AsFeMn (P-62m, No. 189)
functional: r²SCAN
bulk modulus K: 84 GPa

In5La3O12 (Ia-3d, No. 230)
functional: r²SCAN
bulk modulus K: 131 GPa

orthorhombic NiSiTi
functional: r²SCAN
bulk modulus K: 187 GPa

C9H9Cl3 (P-1, No. 2)
functional: r2SCAN+rVV10
bulk modulus K: 13 GPa

EuCo2Si2 (I4/mmm)
functional: r²SCAN
bulk modulus K: 113 GPa

NiRuSb2Zr2 (I-42d, No. 122)
functional: r²SCAN
bulk modulus K: 142 GPa

Co2Ge2Yb (I4/mmm, No. 139)
functional: r²SCAN
bulk modulus K: 100 GPa

AgAuS4 (P2/c, No. 13)
functional: r²SCAN
bulk modulus K: 43 GPa

Ag2CdSe2Te2Ti (Fmm2, No. 42)
functional: PET-OMAD-S (machine-learned potential)
bulk modulus K: 49 GPa

Nb2ScZn6 (P6/mmm, No. 191)
functional: PET-OMat-S (machine-learned potential)
bulk modulus K: 108 GPa

As2MgO4 (P42/mbc, No. 135)
functional: r²SCAN
bulk modulus K: 63 GPa

Pt3Zn5 (Cmmm)
functional: r²SCAN
bulk modulus K: 170 GPa

Ti4GaAl (C2/m)
functional: r²SCAN
bulk modulus K: 123 GPa

In2N4ScY (C2/m, No. 12)
functional: PBEsol
bulk modulus K: 181 GPa

GeMo (P4/nmm, No. 129)
functional: PET-OMAD-S (machine-learned potential)
bulk modulus K: 187 GPa

Y2MnPt3Ge4 (P-4m2)
functional: r²SCAN
bulk modulus K: 130 GPa

TlO(CH4N2)(CH4PO3N2)(CH5PO3N2)2(OH)2 (P1, No. 1)
functional: r2SCAN+rVV10
bulk modulus K: 26 GPa

BiGaSn (I4mm, No. 107)
functional: PBEsol
bulk modulus K: 56 GPa

Ag2BiBr4Cl2Na (P1, No. 1)
functional: PBEsol
bulk modulus K: 27 GPa

LiCN (Pnma)
functional: r²SCAN
bulk modulus K: 8 GPa

Ir2PtTi3 (P4/mmm, No. 123)
functional: HSE06
bulk modulus K: 240 GPa

B4CoNi7 (Cmm2, No. 35)
functional: PET-OMat-S (machine-learned potential)
bulk modulus K: 255 GPa

BaH3Na (Pnma, No. 62)
functional: r²SCAN
bulk modulus K: 16 GPa

Mg2SiTe3Se (Cm)
functional: PBEsol
bulk modulus K: 24 GPa